formula	space group	method	remark	result
VMoSi	Ima2	DFT-PBEsol	-	cell volume (12 atoms) 163.2 Å³
SrCdAlF7	P4mm	DFT-r2SCAN	-	cell volume (Z = 1) 132.0 Å³
HfRuIr6	P4/mmm	MACE-MPA-0 (machine-learned potential)	-	cell volume (Z = 1) 119.8 Å³
Ge2AsTe6	C2/c	r2SCAN+rVV10	-	cell volume (36 atoms) 1023 Å³; volume per atom 28.41 Å³
MgSnN2	P3m1	r2SCAN+rVV10	-	cell volume (4 atoms) 49.68 Å³
Ta2NbWSe8	Pmm2	rev-vdW-DF2	-	cell volume (12 atoms) 261.1 Å³; volume per atom 21.76 Å³
SrLi2Pd	Cmcm	DFT (LDA)	-	cell volume (Z = 4) 347.9 Å³
NbTa2W3	Cmm2	optPBE-vdW	-	cell volume 206.0 Å³; number of formula units Z 2; volume per atom 17.17 Å³
Li5Fe3O8	C222	r2SCAN+U	-	cell volume (32 atoms) 273.9 Å³
Mo7CrN8	P3m1	DFT-PBEsol	-	cell volume 154.1 Å³; number of formula units Z 1; volume per atom 9.631 Å³
Li2CdO2	P-3m1	DFT-r2SCAN	-	cell volume (5 atoms) 50.50 Å³
C10H6Se2	P-1	r2SCAN+D3(BJ)	doubtful: the cell isn't fully relaxed	cell volume 418.6 Å³; number of formula units Z 2; volume per atom 11.63 Å³
L12 Pt3In	Pm-3m	DFT-PBEsol	-	cell volume (4 atoms) 63.65 Å³; volume per atom 15.91 Å³
AgAu3C4N4S4	P1	DFT-HSE06	-	cell volume 367.5 Å³; number of atoms in the cell 16; volume per atom 22.97 Å³
PtCuB	Fddd	DFT-r2SCAN	-	cell volume 606.2 Å³; number of formula units Z 16
half-Heusler MgAgSb	-	DFT-PBEsol	-	cell volume 270.8 Å³; number of atoms in the cell 12
Ca2C2AsN3	C2	optB86b-vdW	-	cell volume 313.9 Å³; number of formula units Z 2
Sn5Si	P-62m	rev-vdW-DF2	-	cell volume (Z = 1) 163.2 Å³; volume per atom 27.21 Å³
SrAl2Sb2O7	R32	DFT-r2SCAN	-	cell volume (hexagonal axes) 581.0 Å³; number of formula units Z 3
AlNbO3	Cm	DFT-r2SCAN	-	cell volume (Z = 6) 315.3 Å³
rhombohedral Bi2Te3	R-3m	PET-MAD-S 1.6+D3(BJ) (machine-learned potential)	-	cell volume (hexagonal axes, 15 atoms) 525.1 Å³
LiSrPuSe3	P2_1/m	r2SCAN+rVV10	-	cell volume 320.3 Å³; number of formula units Z 2
Au2CdSiS3Te	Cm	DFT-r2SCAN	-	cell volume (Z = 2) 387.1 Å³
W2PtNi	C2/m	DFT-PBE	-	cell volume (8 atoms) 118.4 Å³